DFT results

Compound & Space group & Method & Remark & Pugh's ratio B/G & Longitudinal sound velocity vL [km/s] & Shear wave velocity [km/s] & Average acoustic velocity [km/s] & ΘD [K] & κph,min [W/(m·K)] \\
\hline
Cd5Te4S & R3m & r²SCAN+rVV10 & - & 3.27 & 3.35 & 1.56 & 1.76 & 164 & 0.35 \\
Y4NiSeS2 & P2/m & r²SCAN & metallic, and in good metals electrons carry most of the heat & 1.85 & 5.14 & 2.88 & 3.21 & 340 & 0.77 \\
Ba3SrIn4 & P4/mmm & r²SCAN & metallic, and in good metals electrons carry most of the heat & 1.36 & 3.01 & 1.83 & 2.02 & 179 & 0.33 \\
Cs2Ni3S4 & P6_3/mmc & r²SCAN+rVV10 & - & 4.41 & 3.08 & 1.28 & 1.45 & 149 & 0.37 \\
C18H17Cl2NO5 & P1 & r²SCAN+rVV10 & - & 2.16 & 3.50 & 1.87 & 2.09 & 289 & 0.87 \\
Sc6AlTe2 & P-62m & r²SCAN & metallic, and in good metals electrons carry most of the heat & 1.72 & 5.34 & 3.06 & 3.40 & 356 & 0.79 \\
Y8GeAs3Se4 & R-3m & r²SCAN & metallic, and in good metals electrons carry most of the heat & 1.50 & 5.16 & 3.06 & 3.39 & 348 & 0.74 \\
Ru2NbAl & Fm-3m & r²SCAN & - & 1.84 & 6.83 & 3.84 & 4.27 & 520 & 1.4 \\
Sr5Sb4 & Cmce & r²SCAN+rVV10 & - & 1.84 & 3.61 & 2.03 & 2.25 & 205 & 0.40 \\
hexagonal NiSe & P63/mmc & r²SCAN & - & 2.28 & 4.64 & 2.44 & 2.73 & 322 & 0.83 \\
Cs2NiP2S6 & P2_1/c & r²SCAN+rVV10 & - & 1.85 & 3.33 & 1.87 & 2.08 & 209 & 0.45 \\
SmB6O8[B(OH)3](OH)5 & P-1 & r²SCAN+rVV10 & - & 1.71 & 5.07 & 2.90 & 3.23 & 463 & 1.4 \\
CuPd2O5 & C2/c & r²SCAN & - & 2.65 & 6.39 & 3.20 & 3.59 & 486 & 1.5 \\
C20H12Cd3N2O12 & P-1 & r²SCAN+rVV10 & - & 2.39 & 4.57 & 2.37 & 2.65 & 371 & 1.1 \\
ReTe2Cl12 & P-1 & r²SCAN+rVV10 & - & 2.25 & 2.57 & 1.36 & 1.52 & 151 & 0.33 \\
YPd9Bi2 & P4/mmm & r²SCAN & metallic, and in good metals electrons carry most of the heat & 2.97 & 4.15 & 2.00 & 2.25 & 260 & 0.68 \\